Calculated properties

1. GaMo4Se4S4 (space group F-43m, cubic), (100) surface plane: r²SCAN Cl adsorption energy (r2SCAN) -0.27 eV, r2SCAN-calculated ΔΔE_ads(H − Cl) 0.75 eV
2. monopotassium phosphate (space group P2_1/c, monoclinic): r²SCAN elastic constant C46 2.4 GPa
3. ordered In0.25Ga0.75P0.5Sb0.5 (space group P-4m2, tetragonal): PET-OMAD-S (machine-learned potential) volume 25.3 A^3/atom
4. P21/m MoTe2(001) on P6/mmm YSi2(11-20): r2SCAN+rVV10 separation work 0.51 J m⁻², shortest interfacial contact distance 3.23 angstrom, contact potential difference Φ(film) − Φ(substrate) 0.91 eV
5. V3Fe2Pt3 (space group Immm): r²SCAN minimum vanadium–iron bond distance d_min 2.55 angstrom, minimum iron–platinum bond distance d_min 2.63 angstrom, minimum vanadium–platinum bond distance d_min 2.69 angstrom, distance between nearest platinum atoms 2.73 angstrom
6. epsilon-Ag3Sn: G0W0 from r2SCAN excited-electron lifetime at 2 eV from one-shot GW 17.2 fs, inelastic mean free path (IMFP) of 2 eV electrons from G₀W₀ 16.3 nm, inelastic mean free path (IMFP) of 5 eV electrons from G₀W₀ 3.7 nm, G0W0 hole lifetime at 2 eV 13.9 fs, hole IMFP at 2 eV (G0W0) 12.9 nm
7. Ba4Mn2PtO10 (space group Cmce): r2SCAN+U elastic constant C11 200 GPa, elastic constant C12 73.7 GPa, elastic constant C13 58.2 GPa, elastic constant C22 184 GPa, elastic constant C23 78.7 GPa, elastic constant C33 154 GPa
8. Ti2FeCo3GaGe (space group P3m1, trigonal), (10-12) surface plane: r²SCAN γ_surf 1.95 J m⁻²
9. V2GeC MAX phase, (20-23) surface plane: r²SCAN γ_surf 2.10 J m⁻²
10. Ca5Bi6O8Br12 (space group Immm, orthorhombic): r²SCAN minimum bismuth–oxygen bond distance d_min 2.27 angstrom, minimum calcium–oxygen bond distance d_min 2.39 angstrom, minimum calcium–bromine bond distance d_min 2.67 angstrom, minimum bismuth–bromine bond distance d_min 3.20 angstrom
11. PbSn4S5 (space group I4, tetragonal): optB88-vdW calculated widest band gap in the vicinity of the Fermi level 0.505 eV, calculated occupied-unoccupied gap 0.505 eV
12. MgZnSe2 (space group Pmc21), interstitial H: HSE06 trap level Et − Ev (+1/-1) 1.84 eV, trap depth Ec − Et (+1/-1) 1.16 eV